Computed values

TcO₃F [P2₁/c, #14] by r2SCAN and r2SCAN+rVV10 -> wavenumber of the highest-lying longitudinal polar phonon 1028 cm⁻¹
Ca₄PSe₂Br [P2/m, #10] by r2SCAN+rVV10 -> calculated band gap 1.16 eV
AcSiBO₅ [P3₁21, #152] by r2SCAN+SOC -> r2SCAN-calculated gap including spin-orbit effects 5.89 eV
PbBi₄Si₅O₁₈ [Pm, #6] by DFT (r2SCAN) -> theoretical density 6.01 g cm⁻³, ΔE vs. competing phases 53 meV atom⁻¹, cohesive energy Ec 5.26 eV/atom